Calculations on RbMn4CrS8 [Cm] with PBEsol yield a mean distance from Cr to its 6 nearest neighbours of 2.355 Å and a mean distance from Mn to its 6 nearest neighbours of 2.321 Å.